Simulation summary

Compound	Symmetry	Case	Functional	Remark	Result
LaNb<sub>3</sub>O<sub>9</sub>	P2<sub>1</sub>/m	conduction electrons	r2SCAN+SOC	-	Seebeck coefficient S at T = 900 K and doping concentration 1e+18 cm⁻³ -754 μV/K; Seebeck coefficient S at T = 900 K and doping concentration 1e+19 cm⁻³ -556 μV/K; Seebeck coefficient S at T = 900 K and doping concentration 1e+20 cm⁻³ -358 μV/K; Seebeck coefficient S at T = 900 K and doping concentration 1e+21 cm⁻³ -169 μV/K
dirhenium decachloride	P2<sub>1</sub>/c	-	r2SCAN+rVV10	-	magnetic moment per atom 0.3 μB per atom
Al<sub>5</sub>O<sub>3</sub>N<sub>3</sub>	Pmm2	at 600 K	r2SCAN meta-GGA	-	100 × F<sub>cubic</sub>/F<sub>harmonic</sub> at classical thermal displacements 18; four-phonon percentage of the total scattering rate of heat-carrying phonons 10; percentage of lattice thermal conductivity from wave-like tunnelling 1
K2Co3Se4	Fmmm	-	r2SCAN meta-GGA	-	Néel temperature 170 K; mean-field transition temperature T<sub>MF</sub> 367 K; Weiss temperature θ<sub>W</sub> 365 K; spin-wave bandwidth 285 meV
Ag<sub>2</sub>Au<sub>5</sub>Sb	Cmmm	-	r2SCAN meta-GGA	-	real part of the relative permittivity at 633 nm -16; ε<sub>2</sub> at 633 nm 14
Pb<sub>2</sub>Te<sub>3</sub>	C2/c	-	r2SCAN+rVV10	-	enthalpy of formation -0.3 eV atom⁻¹
Cr<sub>2</sub>Se<sub>2</sub>ClI	Pmm2	S replacing I, 1 in 4	HSE06 hybrid DFT	-	computed largest energy gap near the Fermi level 0.700 eV; computed energy gap between occupied and unoccupied states 0.700 eV; total spin moment m<sub>s</sub> of the cell 23 μB; maximum site-projected spin moment 3.136 μB
Sb<sub>7</sub>O<sub>5</sub>F<sub>11</sub>	C2	-	r2SCAN meta-GGA	-	effective mass of electrons at an angle of 2° to the crystallographic c axis 1.3 m_e; m<sub>e</sub>*[010] 4.2 m_e; effective mass of electrons at an angle of 2° to the normal of the (100) plane 10 m_e
Li<sub>2</sub>CoP<sub>2</sub>O<sub>7</sub>	C2/c	-	r2SCAN+U	-	enthalpy of formation -2.4 eV atom⁻¹
BeCdSn<sub>2</sub>As<sub>4</sub>	I-42m	-	r2SCAN+SOC	The undoped crystal's own electrons and holes change the coefficient by 10 μV/K or more up to 10¹⁹ per cm³ at 600 K and up to 10²⁰ at 900 K, and the second set's often at heavier doping and lower temperature too. Those values, of which some even have their sign reversed, hang on the gap, and on giving electrons and holes the same relaxation time. r2SCAN usually makes a gap too narrow. HSE06 gives these bands a gap of 0.60 eV	σ/τ (undoped, 300 K) 0.0094 ×10¹⁸ per Ω m s; σ/τ (undoped, 600 K) 0.36 ×10¹⁸ per Ω m s; σ/τ (undoped, 900 K) 1.6 ×10¹⁸ per Ω m s
Ta15W	Pm-3m	-	r2SCAN meta-GGA	-	computed bandgap energy 0.0 eV
SrZrN<sub>2</sub>	R-3m	(10-14) face	the study of adsorption in HSE06 (starting from r2SCAN's structures)	at this coverage	hydrogen adsorption energy calculated with the HSE06 hybrid functional -0.26 eV
Cs<sub>2</sub>Ho<sub>2</sub>PaS<sub>6</sub>	C2/m	-	r2SCAN+rVV10	4f levels left out	energy above the hull (EAH) 0.0 meV atom⁻¹; calculated density 4.96 g/cm^3; total magnetic moment μ<sub>tot</sub> excluding 4f electrons 1 μB per formula unit; formation energy per atom including spin-orbit coupling -2.101 eV atom⁻¹
Sc<sub>3</sub>PtC	Pm-3m	-	r2SCAN meta-GGA	-	Im ε<sub>inter</sub> at ħω = 3 eV 16; Im ε<sub>inter</sub> at ħω = 5 eV 7.5
Ag<sub>3</sub>IrAu<sub>2</sub>	P4/mmm	-	r2SCAN meta-GGA	-	calculated density 15.05 g/cm^3; average distance from each atom to its closest neighbor 2.795 Å; lattice parameter a 2.795 Å; lattice constant c 12.85 Å; average Ag-site bond length (first coordination sphere) 2.931 Å
BaAs<sub>2</sub>O<sub>6</sub>	C2/c	O self-interstitial	r2SCAN with HSE06 band edges	-	no-phonon line energy for electron trapping by the defect in charge state -1 2.52 eV; relaxation energy E<sub>rel</sub> (electron capture, initial charge -1) 1.66 eV; mean phonon energy of the q → q − 1 electron-capture transition with q = -1 53 meV; Huang–Rhys factor (lower bound) for electron capture in the -1 charge state 31.0; classical electron capture barrier for charge state -1 0.11 eV; vertical emission energy for radiative electron capture by the -1 state 0.86 eV